Fe3Ni2 intermetallic [P4/mmm] by r2SCAN, quasi-harmonic to first order -> αV/3 at 300 K (r2SCAN) 12.9 ppm/°C, mean linear CTE (300–1000 K, r2SCAN) 13.9 ppm/°C, mode-averaged Grüneisen parameter at 300 K calculated with the r²SCAN functional 2.06, r2SCAN thermal pressure coefficient at 300 K 7.01 MPa/K
ScMg2Al intermetallic [Pmmm] by r2SCAN, quasi-harmonic to first order -> αV/3 at 300 K (r2SCAN) 15.3 ppm/°C, mean linear CTE (300–1000 K, r2SCAN) 16.5 ppm/°C, mode-averaged Grüneisen parameter at 300 K calculated with the r²SCAN functional 1.398, r2SCAN thermal pressure coefficient at 300 K 2.61 MPa/K